(0 0 1) Mo2IrNiGe2 surface in P-4m2, 6.3 Å thick by PBEsol+DMFT -> electronic specific heat coefficient 50.106 mJ/(mol K²)
ZrMoN in P4/nmm by PBEsol+DMFT -> electronic specific heat coefficient 3.087 mJ/(mol K²)
Ta3W in Cm by r²SCAN -> formation energy relative to the convex hull 30 meV per atom, E_coh 7.99 eV per atom, density of states at the Fermi level 0.99 per eV per atom, bare Sommerfeld coefficient 9.32 mJ/(mol K²), theoretical density 17.33 g/cm3, ΔHf (incl. SOC) -0.032 eV per atom
tetragonal ferrous selenide (FeSe) by r2SCAN+rVV10 -> mass density at room temperature 5.25 g/cm3, static bulk modulus B0 25 GPa, bulk modulus B at 0 K 24 GPa, bulk modulus B at room temperature 22 GPa, constant-pressure heat capacity at room temperature 47.0 J/(mol K), specific heat c at room temperature 0.349 J/(g K); vs lab value: density 6.7 g/cm³ (300 K), bulk modulus 31 GPa (high-resolution neutron powder diffraction)
La15GdO24 in C2 by r²SCAN -> molar heat capacity at constant volume at 50 K 168 J/(mol K), molar heat capacity at constant volume at 100 K 436 J/(mol K), molar heat capacity at constant volume at 200 K 744 J/(mol K), molar heat capacity at constant volume at 298 K 864 J/(mol K), molar heat capacity at constant volume at 600 K 960 J/(mol K), molar heat capacity at constant volume at 1000 K 984 J/(mol K)
Lu2Fe2O7 in Fd-3m by r2SCAN+U -> formation energy relative to the convex hull 30 meV per atom, density of states at the Fermi level 0.18 per eV per atom, bare Sommerfeld coefficient 4.7 mJ/(mol K²), theoretical density 7.82 g/cm3
As25Se18Te57 glass by r2SCAN+rVV10 (remark: a learned potential made the glass) -> vibrational entropy at 300 K 5.77 k_B per atom, zero-point vibrational energy (ZPVE) 20.1 meV per atom
Ta3Nb6Rh in P21/m by r²SCAN -> formation energy relative to the convex hull 37 meV per atom, E_coh 6.91 eV per atom, density of states at the Fermi level 0.92 per eV per atom, bare Sommerfeld coefficient 21.7 mJ/(mol K²), theoretical density 11.39 g/cm3, ΔHf (incl. SOC) -0.126 eV per atom
Pd2NiSi2 in P3m1 by PBEsol+DMFT -> electronic specific heat coefficient 8.905 mJ/(mol K²)
iron(III) vanadate (FeVO4) in C2/m by a learned potential, harmonic, on a structure that the potential relaxed and DFT didn't -> upper edge divided by lower edge of the lowest-frequency gap in the phonon spectrum computed with a machine-learning force field (1 without a gap) 1.03, EZP (ML potential) 73.1 meV per atom, harmonic lattice entropy at 298 K from ML force field phonons 106.2 J/(mol K)
Sc4Co3Ir in Pmmm by r²SCAN -> formation energy relative to the convex hull 12 meV per atom, E_coh 5.19 eV per atom, density of states at the Fermi level 0.25 per eV per atom, bare Sommerfeld coefficient 4.72 mJ/(mol K²), theoretical density 7.20 g/cm3, ΔHf (incl. SOC) -0.513 eV per atom
Ba2WPN5 in Pnma by PET-MAD, harmonic, on a structure that the potential relaxed and DFT didn't -> upper edge divided by lower edge of the lowest-frequency gap in the phonon spectrum computed with a machine-learning force field (1 without a gap) 1.05, EZP (ML potential) 72.8 meV per atom, harmonic lattice entropy at 298 K from ML force field phonons 202.5 J/(mol K)
Hf2V4Al3C3 in C2/c by r²SCAN -> formation energy relative to the convex hull 0.0 meV per atom, E_coh 6.12 eV per atom, density of states at the Fermi level 0.50 per eV per atom, bare Sommerfeld coefficient 14.2 mJ/(mol K²), theoretical density 7.21 g/cm3, ΔHf (incl. SOC) -0.696 eV per atom
SrCaCo4P4 in P4/mmm, double counting: fixed, bands: pbesol, kelvin: 600 by PBEsol+DMFT at 600 K with a fixed double counting -> magnetic-ion character at the poorer band edge in DMFT, set to 0 if gapless or if a wide band determines the gap 0.00 %, electronic heat capacity coefficient by DMFT 48 mJ/(mol K²)
Ni3Sn2Sb in Cmcm by PBEsol+DMFT -> electronic specific heat coefficient 7.188 mJ/(mol K²)
NbAl in Cmmm by r²SCAN -> formation energy relative to the convex hull 49 meV per atom, E_coh 5.36 eV per atom, density of states at the Fermi level 0.41 per eV per atom, bare Sommerfeld coefficient 1.90 mJ/(mol K²), theoretical density 5.97 g/cm3